DFT results

With r2SCAN+rVV10, we obtain for Ba2GaSnP (#11) (temp. 300 K) a median phonon mean free path for heat conduction of 25 nm, a median group velocity of heat-carrying phonons of 1.7 km s⁻¹ and a median phonon lifetime (heat-carrying modes) of 15 ps. With r2SCAN+U, we obtain for the lanthanum nickel platinum oxide La$_{2}$NiPtO$_{6}$ (P2$_{1}$/c, no. 14) (600 K) a median phonon mean free path for heat conduction of 20 nm, a median group velocity of heat-carrying phonons of 2.7 km s⁻¹ and a median phonon lifetime (heat-carrying modes) of 6.3 ps. With r2SCAN meta-GGA, we obtain for V2S3 (P-1) (at 300 K) a median phonon mean free path for heat conduction of 9.7 nm, a median group velocity of heat-carrying phonons of 3.3 km s⁻¹ and a median phonon lifetime (heat-carrying modes) of 2.9 ps. With r2SCAN+rVV10, we obtain for the bismuth aluminum oxide BiAlO$_{3}$ (R$\bar{3}$, no. 148) (600 K) a median phonon mean free path for heat conduction of 37 nm, a median group velocity of heat-carrying phonons of 2.6 km s⁻¹ and a median phonon lifetime (heat-carrying modes) of 13 ps. Calculations on KH (Fm-3m) (at 300 K) with r2SCAN meta-GGA yield a median phonon mean free path for heat conduction of 28 nm, a median group velocity of heat-carrying phonons of 2.2 km s⁻¹ and a median phonon lifetime (heat-carrying modes) of 12 ps. With r2SCAN+U, we obtain for Ca2Mo3O8 (P-1) (at 600 K) a median phonon mean free path for heat conduction of 14 nm, a median group velocity of heat-carrying phonons of 3.0 km s⁻¹ and a median phonon lifetime (heat-carrying modes) of 4.2 ps. Calculations on K2Mn3(HPO3)4 (R-3m) (at 300 K) with r2SCAN+U yield a median phonon mean free path for heat conduction of 11 nm, a median group velocity of heat-carrying phonons of 2.9 km s⁻¹ and a median phonon lifetime (heat-carrying modes) of 3.3 ps. Calculations on the strontium niobium oxide SrNb$_{2}$O$_{6}$ (C2/m, no. 12) (300 K) with r2SCAN meta-GGA yield a median phonon mean free path for heat conduction of 27 nm, a median group velocity of heat-carrying phonons of 2.9 km s⁻¹ and a median phonon lifetime (heat-carrying modes) of 8.3 ps. With r2SCAN meta-GGA, we obtain for ZnCuLa$_{2}$As$_{2}$O$_{2}$ (P$\bar{4}$m2, no. 115) (300 K) a median phonon mean free path for heat conduction of 16 nm, a median group velocity of heat-carrying phonons of 2.4 km s⁻¹ and a median phonon lifetime (heat-carrying modes) of 8.4 ps. Calculations on the magnesium aluminum sulfide MgAl$_{2}$S$_{4}$ (Pnma, no. 62) (600 K) with r2SCAN meta-GGA yield a median phonon mean free path for heat conduction of 15 nm, a median group velocity of heat-carrying phonons of 3.6 km s⁻¹ and a median phonon lifetime (heat-carrying modes) of 3.5 ps. With r2SCAN meta-GGA, we obtain for intermetallic CoRu (Pmma, no. 51) (300 K) a median phonon mean free path for heat conduction of 18 nm, a median group velocity of heat-carrying phonons of 2.2 km s⁻¹ and a median phonon lifetime (heat-carrying modes) of 9.4 ps. With r2SCAN meta-GGA, we obtain for the potassium lithium bismuth oxide KLi$_{6}$BiO$_{6}$ (R$\bar{3}$m, no. 166) (300 K) a median phonon mean free path for heat conduction of 46 nm, a median group velocity of heat-carrying phonons of 3.1 km s⁻¹ and a median phonon lifetime (heat-carrying modes) of 16 ps. Calculations on chrysoberyl-type Cr$_{2}$BeO$_{4}$ (300 K) with r2SCAN+U yield a median phonon mean free path for heat conduction of 140 nm, a median group velocity of heat-carrying phonons of 5.0 km s⁻¹ and a median phonon lifetime (heat-carrying modes) of 26 ps. Calculations on CaBi2S4 (Pnma) (at 300 K) with r2SCAN+rVV10 yield a median phonon mean free path for heat conduction of 14 nm, a median group velocity of heat-carrying phonons of 1.5 km s⁻¹ and a median phonon lifetime (heat-carrying modes) of 9.5 ps. Calculations on the calcium gallium oxide CaGa$_{2}$O$_{4}$ (P2$_{1}$/c, no. 14) (600 K) with r2SCAN meta-GGA yield a median phonon mean free path for heat conduction of 11 nm, a median group velocity of heat-carrying phonons of 2.7 km s⁻¹ and a median phonon lifetime (heat-carrying modes) of 3.5 ps. With r2SCAN+rVV10, we obtain for the bismuth telluride Bi$_{2}$Te$_{3}$ (R3m, no. 160) (600 K) a median phonon mean free path for heat conduction of 29 nm, a median group velocity of heat-carrying phonons of 1.4 km s⁻¹ and a median phonon lifetime (heat-carrying modes) of 17 ps.